Computed values

KNaAl2Sb8 [Pmn21], (110) surface | r2SCAN+rVV10 | surface energy 0.6 J/m2
Cs1 F6 La1 Sr1 [P-6, no. 174] | PBE0 | E_f -3.9 eV atom⁻¹
B20 CoSi [P213] | DFT (r2SCAN) | average linear TEC at T = 1000 K 10.3 ppm/K | average linear TEC at T = 1300 K 10.4 ppm/K
Ca1 Cu3 [R-3m, no. 166] | DFT (r2SCAN) | calculated density 6.06 g/cm^3 | energy relative to the most stable decomposition products 11 meV/atom | cohesive energy per atom 3.54 eV atom⁻¹ | D(EF) 0.37 per eV per atom
SmRuAsO [P4/nmm] | DFT (r2SCAN) | density of states at the Fermi level 0.22 per eV per atom
Ba3 N2 O5 Pa2 [I4/mmm, no. 139] | DFT (r2SCAN) | energy above hull (E_hull) 56 meV/atom | cohesive energy per atom 6.44 eV atom⁻¹ | calculated density 7.32 g/cm^3 | formation energy per atom including spin-orbit coupling -2.902 eV atom⁻¹
InGaAlSb3 [Pmm2] | DFT (r2SCAN) | average electron effective mass 0.05 m_0
(01-12)-oriented Al1 Cu1 F6 surface [R-3, no. 148] | HSE06, as a correction to r2SCAN+rVV10 | HSE06 depth of the valence band maximum below the vacuum level 13.44 eV
C18H10Cr2O6 [P21/c, no. 14] | r2SCAN+rVV10 | chromium 3d occupation number per atom 5.2 | occupied Cr 3d band centre relative to the VBM -1.40 eV | hydrogen 1s occupation number per atom 0.7 | occupied H 1s band centre relative to the VBM -6.73 eV | carbon 2p occupation number per atom 2.6 | occupied C 2p band centre relative to the VBM -5.64 eV
monolayer WSi2N4 stacked on monolayer In2Se3-tet | r2SCAN+rVV10 | interlayer binding energy 16.06 meV/Å^2 | d_int 3.354 Å | interface dipole -0.114 eV
Cr1 Nb2 Pd9 [P4/mmm, no. 123] | DFT (r2SCAN) | intraband plasma frequency 2.60 eV | r.m.s. Fermi speed 3.73 ×10⁵ m/s | product of resistivity and mean free path 30.9 ×10⁻¹⁶ Ω m² | smallest principal plasma frequency 1.80 eV | largest principal plasma frequency 2.92 eV | resistivity scaling figure of merit ρλ for the best axis 24.4 ×10⁻¹⁶ Ω m²
Ba3 Ga2 Si3 [Cmcm, no. 63] | DFT (r2SCAN) | 450 nm reflectance 43 % | 550 nm reflectance 40 % | 633 nm reflectance 41 % | 650 nm reflectance 41 %